crystal  space group  case  functional  remark  result
indium(III) oxide  -  $\mathrm{Va_{O}}$-mediated $\mathrm{S_{O}}$ diffusion, bixbyite, q = +2  HSE06  this method missed its lab check  three-dimensional diffusion barrier 2.32 eV
cubic silicon carbide  F$\bar{4}$3m, cubic  interstitial Cl ($\mathrm{Cl_{i}}$) diffusion, 3C, q = -1  r2SCAN  At the lowest form or the saddle a carrier is only weakly bound, and spreads over much of the supercell  three-dimensional migration energy 1.43 eV
GeO2  P42/mnm  He migration by the interstitial mechanism, rutile, charge 0  r2SCAN  -  energy barrier for migration along [0 0 1] 0.16 eV; upper limit on E$_{mig}$ for 3D diffusion 2.00 eV
Al2O3  -  H migration by the interstitial mechanism, corundum, charge -1  HSE06  this method missed its lab check  three-dimensional diffusion barrier 1.41 eV